DFT results

r²SCAN run on antiperovskite Ti3InC (Pm-3m) finished: scattering efficiency of the strongest Raman-active phonon = 0 ×10⁻⁹ per cm per sr, total Raman scattering efficiency = 0 ×10⁻⁹ per cm per sr